Computed values

Compound  Space group  System  Method  Result
monoclinic SnTaO3  C2  -  r²SCAN  theoretical band-gap energy (incl. SOC) 0.00 eV
CdSe0.371Te0.629  F-43m  random-alloy phase  HSE06  theoretical band-gap energy (incl. SOC) 1.23 eV; theoretical bowing parameter b of the energy gap 0.50 eV
Ba2Sn0.889Zr0.111O4  I4/mmm  random-alloy phase  HSE06  theoretical band-gap energy (incl. SOC) 4.52 eV; theoretical E_g (direct) 4.85 eV
orthorhombic TiTaNbW  Cmm2  -  r²SCAN  theoretical band-gap energy (incl. SOC) 0.00 eV
ScTa0.65Nb0.35O4  P2/c  random-alloy phase  HSE06  theoretical band-gap energy (incl. SOC) 5.36 eV; theoretical bowing parameter b of the energy gap 1.01 eV
cubic Au3Sb  Pm-3m  -  r²SCAN  theoretical band-gap energy (incl. SOC) 0.00 eV
LaPTe  P21/m  -  HSE06  theoretical band-gap energy (incl. SOC) 0.00 eV
hexagonal ZrPtAl  P-62c  -  r²SCAN  theoretical band-gap energy (incl. SOC) 0.00 eV
monoclinic PdSn5Ge12O36  C2  -  r2SCANh  theoretical band-gap energy (incl. SOC) 3.00 eV; density ρ 5.07 g/cm³; energy relative to the most stable decomposition products 91 meV per atom
Au2RhIn  P4/mmm  -  r²SCAN  theoretical band-gap energy (incl. SOC) 0.00 eV
Y2NbIr3  P63/mmc  -  r²SCAN  theoretical band-gap energy (incl. SOC) 0.00 eV
monoclinic ScHf3Se8  C2/m  -  r2SCAN+rVV10  theoretical band-gap energy (incl. SOC) 0.00 eV